With PET-OMat-S (machine-learned potential), we obtain for InGaAsSb [Pmn21] a mean lattice thermal conductivity at 300 K of 7.384 W/(m K) and a mean lattice thermal conductivity at 300 K with a single isotope of each element of 7.424 W/(m K).
With PET-OMat-S (machine-learned potential), we obtain for InGaAl2N4 [P-42m] (+1.6% biaxial strain in the (110) plane) a mean lattice thermal conductivity at 300 K of 66.72 W/(m K), a lattice thermal conductivity across the c axis at 300 K of 72.16 W/(m K), a lattice thermal conductivity along the c axis at 300 K of 55.85 W/(m K) and a mean lattice thermal conductivity at 300 K with a single isotope of each element of 67.86 W/(m K).
With PET-OMAD-S+D3(BJ) (machine-learned potential), we obtain for Na3TeF [Pm-3m] a mean lattice thermal conductivity at 300 K of 2.063 W/(m K) and a mean lattice thermal conductivity at 300 K with a single isotope of each element of 2.076 W/(m K).
With r²SCAN, we obtain for chalcopyrite ZnSiN2 a mean lattice thermal conductivity at 300 K of 54.27 W/(m K), a lattice thermal conductivity across the c axis at 300 K of 52.87 W/(m K), a lattice thermal conductivity along the c axis at 300 K of 57.05 W/(m K) and a mean lattice thermal conductivity at 300 K with a single isotope of each element of 57.00 W/(m K).
With PET-OMat-S (machine-learned potential), we obtain for Al3AsSb2 [Imm2] (at 4.5 GPa) a mean lattice thermal conductivity at 300 K of 30.38 W/(m K) and a mean lattice thermal conductivity at 300 K with a single isotope of each element of 30.87 W/(m K).